DFT results

Pd$_{15}$PtBi$_{4}$ (P4/mmm)
functional: r²SCAN
density: 13.00 g/cm³
energy above competing phases: 15 meV/atom
cohesive energy: 4.01 eV/atom
states at Fermi level: 0.37 per eV per atom